Calculated properties

Task: estimate the r2SCAN+U result for triclinic SrCo2P2O8(001) (P-1) (top layer Co, then O, from the bulk band edges).
Answer: conduction band minimum below the vacuum level 2.99 eV

Q: What does HSE06 give for monoclinic CrCuAgF6(11-1) (C2/c) (top layer a half layer of Ag, then F and Cu, from the bulk band edges)?
A: The conduction band minimum below the vacuum level is 3.37 eV.

Task: estimate the r2SCAN result for pyrochlore Yb2Ge2O7(110) (top layer a half layer of YbGe, then 2 O, from the bulk band edges).
Answer: conduction band minimum below the vacuum level 4.78 eV

Task: estimate the PBEsol result for trigonal ZnHgBe2Te4(11-20) (P3m1) (4.2 Å thick).
Answer: conduction band minimum below the vacuum level 3.22 eV

Task: estimate the HSE06 result for Tutton's salt Cs2Fe(SO4)2·6H2O(10-2) (top layer a half layer of H, then a half layer of H and H, from the bulk band edges).
Answer: conduction band minimum below the vacuum level 0.46 eV

Task: estimate the r2SCAN+rVV10 result for rhombohedral Ca8SrSb6(10-10) (R-3) (top layer Ca8SrSb6, then Ca8SrSb6, from the bulk band edges).
Answer: conduction band minimum below the vacuum level 2.63 eV

Task: estimate the HSE06 result for tetragonal CuLaOSe(102) (P4/nmm) (top layer CuO, then Se, from the bulk band edges).
Answer: conduction band minimum below the vacuum level 1.73 eV

Task: estimate the HSE06 result for orthorhombic GdLa7O12(011) (I2_12_12_1) (top layer La4O6, then LaO2, from the bulk band edges).
Answer: conduction band minimum below the vacuum level 0.07 eV

Task: estimate the HSE06 result for rhombohedral Zr7Ba2O16(11-23) (R-3) (top layer 2 O, then 3 O, from the bulk band edges).
Answer: conduction band minimum below the vacuum level 1.77 eV

Q: What does HSE06 give for the (10-2) surface of CaZrGeO5 (P-1) (ending in O over O and O, from the bulk band edges)?
A: The conduction band minimum below the vacuum level is 3.24 eV.

Task: estimate the HSE06 result for tetragonal TiSrO3(100) (P4mm) (top layer SrO, then TiO2, from the bulk band edges).
Answer: conduction band minimum below the vacuum level 0.99 eV
In experiments on TiSrO3 (perovskite, Pm-3m), the surface electron affinity is 4.1 eV.

Task: estimate the r2SCAN result for the (111) surface of cubic Ag2O (Pn-3m) (ending in O over 4 Ag, from the bulk band edges).
Answer: conduction band minimum below the vacuum level 4.91 eV

Q: What does HSE06 give for monoclinic AlCs3P2(100) (P2_1/c) (top layer Cs, then Cs, from the bulk band edges) (remark: The ionisation energy lies outside the usual range, so it may be wrong)?
A: The conduction band minimum below the vacuum level is 0.46 eV.

Q: What does HSE06 give for trigonal Zn2CaAs2(10-12) (P-3m1) (top layer a half layer of Ca, then Zn, from the bulk band edges)?
A: The conduction band minimum below the vacuum level is 2.27 eV.

Task: estimate the LAK result for the (100) surface of LiVF6 (C2/m) (11.3 Å film).
Answer: conduction band minimum below the vacuum level 7.02 eV

Q: What does HSEsol give for monoclinic NbAlSc2O7(010) (Cm) (4.4 Å thick)?
A: The conduction band minimum below the vacuum level is 1.51 eV.

Q: What does r2SCAN+U give for triclinic BiMnO5As(001) (P-1) (top layer a half layer of O, then Mn, from the bulk band edges)?
A: The conduction band minimum below the vacuum level is 3.36 eV.

Q: What does HSE06 give for the (01-11) surface of alpha-quartz GeO2 (P3121) (ending in O over GeO, from the bulk band edges)?
A: The conduction band minimum below the vacuum level is 5.63 eV.

Task: estimate the r2SCAN+rVV10 result for monoclinic C4H3KN2O4(010) (C2/c) (top layer O, then C, from the bulk band edges).
Answer: conduction band minimum below the vacuum level 3.06 eV

Task: estimate the r2SCAN result for tetragonal HfZnN2(100) (I4_1/amd) (top layer HfZnN2, then HfZnN2, from the bulk band edges).
Answer: conduction band minimum below the vacuum level 2.71 eV

Task: estimate the r2SCAN+rVV10 result for tetragonal Sr5TeSe4(001) (I4/m) (top layer Sr5TeSe4, then Sr5TeSe4, from the bulk band edges).
Answer: conduction band minimum below the vacuum level 2.32 eV

Task: estimate the r2SCAN+rVV10 result for L-SbOF(102) (top layer a half layer of Sb, then F (out of OF), O and Sb, from the bulk band edges).
Answer: conduction band minimum below the vacuum level 1.84 eV

Q: What does r2SCAN+U give for monoclinic Ti6Ba2O13(001) (C2/m) (top layer Ba (out of BaTi), then O, from the bulk band edges)?
A: The conduction band minimum below the vacuum level is 1.46 eV.

Task: estimate the r2SCAN result for monoclinic In6S7(101) (P2_1/m) (top layer a half layer of In, then S, from the bulk band edges).
Answer: conduction band minimum below the vacuum level 4.58 eV